Calculated properties

formula	symmetry	system	functional	result
SrY3In2	Pmc21	(110) surface, 9.3 Å film	optPBE-vdW	work function 3.51 eV
La6CoAu2	P21/c	-	r²SCAN	mean Bader charge (La) 0.92 e; mean Bader charge (Co) -1.54 e; mean Bader charge (Au) -2.00 e